Simulation summary

crystal & symmetry & functional & result \\
\hline
Y$_6$In$_2$BO & No. 225 & r2SCAN meta-GGA & electron occupation of the 4d subshell per yttrium atom 1.9; occupied Y 4d band center relative to the Fermi level -1.97 eV; electron occupation of the 5s subshell per indium atom 1.2; occupied In 5s band center relative to the Fermi level -5.61 eV; electron occupation of the 5p subshell per indium atom 2.6; occupied In 5p band center relative to the Fermi level -1.60 eV \\
La5Rh2Sn & I4/mcm & r2SCAN meta-GGA & electron occupation of the 5d subshell per lanthanum atom 2.1; occupied La 5d band center relative to the Fermi level -1.82 eV; electron occupation of the 4f subshell per lanthanum atom 0.2; occupied La 4f band center relative to the Fermi level -1.59 eV; electron occupation of the 4d subshell per rhodium atom 8.3; occupied Rh 4d band center relative to the Fermi level -2.52 eV \\
C7H8Cl3N4ORe & P-1 & r2SCAN+rVV10 & electron occupation of the 5d subshell per rhenium atom 4.7; DOS-weighted average of E − E$_{VBM}$ over occupied Re 5d states -4.03 eV; electron occupation of the 2p subshell per carbon atom 2.8; DOS-weighted average of E − E$_{VBM}$ over occupied C 2p states -6.07 eV; electron occupation of the 2p subshell per oxygen atom 4.4; DOS-weighted average of E − E$_{VBM}$ over occupied O 2p states -5.23 eV \\
Ni2SnTe2 & P63/mmc & r2SCAN+rVV10 & electron occupation of the 5s subshell per tellurium atom 1.9; occupied Te 5s band center relative to the Fermi level -11.48 eV; electron occupation of the 5p subshell per tellurium atom 4.2; occupied Te 5p band center relative to the Fermi level -3.27 eV \\
CsCeCoS3 & Cmcm & r2SCAN+rVV10 & electron occupation of the 5p subshell per cesium atom 6.0; occupied Cs 5p band center relative to the Fermi level -8.87 eV; electron occupation of the 5d subshell per cerium atom 2.1; electron occupation of the 4f subshell per cerium atom 1.1; occupied Ce 4f band center relative to the Fermi level -0.86 eV; electron occupation of the 3d subshell per cobalt atom 7.5 \\
NbMnSi & Pnma & r2SCAN meta-GGA & electron occupation of the 4d subshell per niobium atom 4.4; occupied Nb 4d band center relative to the Fermi level -2.64 eV; electron occupation of the 3d subshell per manganese atom 5.9; occupied Mn 3d band center relative to the Fermi level -2.29 eV; electron occupation of the 3p subshell per silicon atom 3.0; occupied Si 3p band center relative to the Fermi level -3.79 eV \\
Au$_2$CuGa & No. 123 & r2SCAN meta-GGA & electron occupation of the 5d subshell per gold atom 9.7; occupied Au 5d band center relative to the Fermi level -5.22 eV; electron occupation of the 3d subshell per copper atom 9.8; occupied Cu 3d band center relative to the Fermi level -2.70 eV; electron occupation of the 4s subshell per gallium atom 1.4; occupied Ga 4s band center relative to the Fermi level -7.06 eV \\
Sr3Ti2MoO9 & C2/m & r2SCAN+U & electron occupation of the 3d subshell per titanium atom 2.0; DOS-weighted average of E − E$_{VBM}$ over occupied Ti 3d states -4.70 eV; electron occupation of the 4d subshell per molybdenum atom 3.8; DOS-weighted average of E − E$_{VBM}$ over occupied Mo 4d states -4.26 eV; electron occupation of the 2p subshell per oxygen atom 5.1; DOS-weighted average of E − E$_{VBM}$ over occupied O 2p states -3.77 eV \\
Sb$_2$TeS$_2$ & No. 160 & r2SCAN+rVV10 & electron occupation of the 5s subshell per antimony atom 1.9; DOS-weighted average of E − E$_{VBM}$ over occupied Sb 5s states -8.48 eV; electron occupation of the 5p subshell per antimony atom 2.5; electron occupation of the 5s subshell per tellurium atom 1.9; DOS-weighted average of E − E$_{VBM}$ over occupied Te 5s states -11.04 eV; electron occupation of the 5p subshell per tellurium atom 4.1 \\
RbK3Zn2Pb2 & Pm & r2SCAN meta-GGA & electron occupation of the 4p subshell per rubidium atom 6.0; DOS-weighted average of E − E$_{VBM}$ over occupied Rb 4p states -12.62 eV; electron occupation of the 3p subshell per potassium atom 6.0; DOS-weighted average of E − E$_{VBM}$ over occupied K 3p states -15.47 eV; electron occupation of the 3d subshell per zinc atom 10; DOS-weighted average of E − E$_{VBM}$ over occupied Zn 3d states -7.18 eV \\
C$_{17}$H$_{18}$OS$_2$ & No. 45 & r2SCAN+rVV10 & electron occupation of the 2p subshell per carbon atom 2.9; DOS-weighted average of E − E$_{VBM}$ over occupied C 2p states -4.80 eV; electron occupation of the 1s subshell per hydrogen atom 0.7; DOS-weighted average of E − E$_{VBM}$ over occupied H 1s states -5.46 eV; electron occupation of the 2p subshell per oxygen atom 4.6; DOS-weighted average of E − E$_{VBM}$ over occupied O 2p states -3.60 eV \\
Nd$_4$Si$_2$O$_7$Se$_3$ & No. 141 & r2SCAN meta-GGA & electron occupation of the 4p subshell per selenium atom 4.7; DOS-weighted average of E − E$_{VBM}$ over occupied Se 4p states -1.60 eV \\
MgAg$_5$Sb & No. 123 & r2SCAN meta-GGA & electron occupation of the 4d subshell per silver atom 9.9; occupied Ag 4d band center relative to the Fermi level -5.00 eV; electron occupation of the 5s subshell per antimony atom 1.8; occupied Sb 5s band center relative to the Fermi level -9.33 eV; electron occupation of the 5p subshell per antimony atom 3.8; occupied Sb 5p band center relative to the Fermi level -2.97 eV \\
V12Co & R-3m & r2SCAN meta-GGA & electron occupation of the 3d subshell per vanadium atom 4.0; occupied V 3d band center relative to the Fermi level -1.54 eV; electron occupation of the 3d subshell per cobalt atom 7.8; occupied Co 3d band center relative to the Fermi level -2.48 eV \\
Ba$_2$Zn$_3$Al & No. 8 & r2SCAN meta-GGA & electron occupation of the 5p subshell per barium atom 6.0; occupied Ba 5p band center relative to the Fermi level -14.05 eV; electron occupation of the 3d subshell per zinc atom 10; occupied Zn 3d band center relative to the Fermi level -7.28 eV; electron occupation of the 3p subshell per aluminum atom 3.5; occupied Al 3p band center relative to the Fermi level -1.78 eV \\
La$_4$CoCu$_3$ & No. 25 & r2SCAN meta-GGA & electron occupation of the 3d subshell per copper atom 9.7; occupied Cu 3d band center relative to the Fermi level -3.25 eV \\
BiPtScO6 & P42nm & r2SCAN meta-GGA & electron occupation of the 6s subshell per bismuth atom 1.1; DOS-weighted average of E − E$_{VBM}$ over occupied Bi 6s states -9.75 eV; electron occupation of the 6p subshell per bismuth atom 1.1; DOS-weighted average of E − E$_{VBM}$ over occupied Bi 6p states -5.08 eV; electron occupation of the 5d subshell per platinum atom 7.5; DOS-weighted average of E − E$_{VBM}$ over occupied Pt 5d states -3.93 eV \\
V$_6$C$_5$ & No. 151 & r2SCAN meta-GGA & electron occupation of the 3d subshell per vanadium atom 3.8; occupied V 3d band center relative to the Fermi level -3.39 eV; electron occupation of the 2p subshell per carbon atom 3.3; occupied C 2p band center relative to the Fermi level -4.70 eV \\
C14H26Cl8Cu2N4O2 & P-1 & r2SCAN+rVV10 & electron occupation of the 2p subshell per nitrogen atom 3.3; DOS-weighted average of E − E$_{VBM}$ over occupied N 2p states -7.47 eV; electron occupation of the 1s subshell per hydrogen atom 0.6; DOS-weighted average of E − E$_{VBM}$ over occupied H 1s states -6.55 eV; electron occupation of the 3d subshell per copper atom 9.3; DOS-weighted average of E − E$_{VBM}$ over occupied Cu 3d states -1.97 eV \\
C$_{12}$H$_8$ClNO$_5$S & No. 2 & r2SCAN+rVV10 & electron occupation of the 2p subshell per nitrogen atom 1.8; DOS-weighted average of E − E$_{VBM}$ over occupied N 2p states -7.71 eV; electron occupation of the 3p subshell per sulfur atom 1.5; DOS-weighted average of E − E$_{VBM}$ over occupied S 3p states -7.47 eV; electron occupation of the 3p subshell per chlorine atom 5.1; DOS-weighted average of E − E$_{VBM}$ over occupied Cl 3p states -2.71 eV \\
Zr5Ir2Bi2 & Cmce & r2SCAN meta-GGA & electron occupation of the 4d subshell per zirconium atom 3.0; occupied Zr 4d band center relative to the Fermi level -2.26 eV; electron occupation of the 5d subshell per iridium atom 7.9; occupied Ir 5d band center relative to the Fermi level -3.23 eV; electron occupation of the 6s subshell per bismuth atom 1.7; occupied Bi 6s band center relative to the Fermi level -11.27 eV \\
BaSm$_2$PtO$_5$ & No. 127 & r2SCAN meta-GGA & electron occupation of the 2p subshell per oxygen atom 5.0; DOS-weighted average of E − E$_{VBM}$ over occupied O 2p states -3.00 eV \\
NiPdAl2 & P4/mmm & r2SCAN meta-GGA & electron occupation of the 3d subshell per nickel atom 9.0; occupied Ni 3d band center relative to the Fermi level -2.10 eV; electron occupation of the 4d subshell per palladium atom 9.4; occupied Pd 4d band center relative to the Fermi level -4.54 eV; electron occupation of the 3p subshell per aluminum atom 2.3; occupied Al 3p band center relative to the Fermi level -4.43 eV \\
Mg$_2$Rh$_3$Sn & No. 164 & r2SCAN meta-GGA & electron occupation of the 4d subshell per rhodium atom 8.7; occupied Rh 4d band center relative to the Fermi level -2.27 eV; electron occupation of the 5s subshell per tin atom 1.3; occupied Sn 5s band center relative to the Fermi level -8.47 eV; electron occupation of the 5p subshell per tin atom 2.9; occupied Sn 5p band center relative to the Fermi level -3.98 eV \\